Simulation summary

Task: estimate the MACE-MPA-0+D3(BJ) (machine-learned potential) result for Sn₂CO₆ (C222) (remark: doubtful: it relaxed to a cell whose proportions differ from the given one's by over 8%).
Answer: cell volume 297.1 Å³, number of atoms in the cell 18 and volume per atom 16.51 Å³

Task: estimate the r2SCAN0 result for PbLi₂GeS₄ (I4̄2m).
Answer: cell volume (Z = 2) 330.9 Å³

Task: estimate the r2SCAN result for Y2Co3RhB4C2 (C222).
Answer: cell volume (Z = 2) 264.3 Å³

Task: estimate the HSE06 result for Al₅Cu₂Ag₂Ni (Cm).
Answer: cell volume (Z = 2) 301.9 Å³

Task: estimate the PET-OMat-S (machine-learned potential) result for Sc5In (P-62m).
Answer: cell volume (Z = 1) 143.7 Å³

Task: estimate the SevenNet-l3i5 (machine-learned potential) result for AlNi₂Ti₂ (P4/mbm).
Answer: cell volume 139.0 Å³ and number of atoms in the cell 10

Task: estimate the MACE-MPA-0 (machine-learned potential) result for HfZrMoIr (P4mm).
Answer: cell volume 72.48 Å³ and number of atoms in the cell 4

Q: What does r2SCAN+rVV10 give for Sn₄NbTa (I422)?
A: The cell volume (12 atoms) is 265.4 Å³ and the volume per atom is 22.12 Å³.

Q: What does r2SCAN give for Pt₃Pd₂Ge₂ (C2/m)?
A: The cell volume (14 atoms) is 217.7 Å³.

Q: What does r2SCAN give for PbGe (P-3m1)?
A: The cell volume is 255.0 Å³ and the number of formula units Z is 4.

Q: What does r2SCAN give for Al4NAs3 (Amm2)?
A: The cell volume is 306.8 Å³ and the number of atoms in the cell is 16.

Task: estimate the BEEF-vdW result for CaScCuS3 (Cmcm).
Answer: cell volume (Z = 4) 466.2 Å³ and volume per atom 19.42 Å³